First-principles data

Calculations on amorphous Si60B17H23 (density 2.152 g/cm³) with r2SCAN+rVV10 (remark: a learned potential made the glass) yield an E-modulus of 100.362 GPa, an average atomic coordination of 4.294, an average bond length d_avg of 2.217 angstrom, a formation energy of 0.237 eV atom⁻¹ and a pressure of 1.127 GPa.

With the Wannier-Mott model (on r2SCAN's masses and permittivity), we obtain for boron monoselenide (P6_3mc) (remark: by the Wannier-Mott model) a calculated excitonic binding energy entering the optical bandgap of 0.08 eV.

With r2SCAN+rVV10 with HSE06 band edges, we obtain for cubic MgAg(111) deposited on trigonal CaMg2Bi2(0001) (remark: this method failed a lab check: a barrier's change between two metals on one substrate) an n-type Schottky barrier height of 0.653 eV.

Calculations on GeInS3 (P-31m) (calculated at 300 K) with r2SCAN+rVV10 yield a phonon thermal conductivity of 5.4 W/m·K, a κL (isotopically pure) of 5.4 W/m·K, a lattice thermal conductivity κL for 100 nm grains of 3.1 W/m·K, a phononic thermal diffusivity of 3.2 mm²/s, a constant-volume heat capacity of 1.66 MJ/(m³ K) and an anharmonic linewidth/frequency (heat-capacity-weighted, %) of 2.0.